{"formula": "monoclinic ScInAl₂N₄", "sg": "C2/m", "case": "+2% biaxial strain in the (001) plane", "xc": "r2SCAN", "longest Al–neighbour distance in the first coordination sphere [Å]": 2.160, "strain perpendicular to the (001) plane [%]": -1.305}